monoclinic SrLaFeMoO6 (space group P21) was studied in r²SCAN, where its B0 equals 169 GPa. Within DD-RSH-CAM, F_S in alpha-SnS (space group Pnma) (remark: further charges may be stable) is found to have an E(0/1+) - E_VBM of 1.08 eV and an E_CBM - E(0/1+) of 0.00 eV. Within HSE06, orthorhombic RbBaTaS4(100) surface (space group Pnma) (outermost layer Rb, subsurface 2 S, S, Ta and BaS, from the bulk band edges) is found to have a surface ionization potential of 5.9 eV. Within HSE06, tetragonal LiThAsO (space group P4/nmm) is found to have a calculated energy gap of 1.1 eV. trigonal W2TiSiC4 (space group P3m1) (ε_biax = -1% in the (0001) plane) was studied in HSE06, where its calculated energy gap equals 0.0 eV. Within r²SCAN+rVV10, Sn4Se3S (space group Pm) is found to have a C44 of 20.7 GPa, a C55 of 22.0 GPa, a C66 of 35.9 GPa, a C15 of 0.8 GPa, a C25 of 0.4 GPa and a C35 of 0.5 GPa. rhombohedral TlDyS2 (space group R-3m) was studied in r²SCAN+rVV10, where its rms thermal displacement of Tl atoms parallel to c at 298 K equals 0.155 Å, its root mean square atomic displacement (Tl, ⊥ c, 298 K) equals 0.144 Å, its rms thermal displacement of Dy atoms parallel to c at 298 K equals 0.099 Å, its root mean square atomic displacement (Dy, ⊥ c, 298 K) equals 0.081 Å, its rms thermal displacement of S atoms parallel to c at 298 K equals 0.096 Å and its root mean square atomic displacement (S, ⊥ c, 298 K) equals 0.092 Å. Within r²SCAN, tetragonal AgInS2 is found to have a maximum directional lattice thermal conductivity at 300 K from the Boltzmann transport equation with r2SCAN of 0.98 W/(m·K).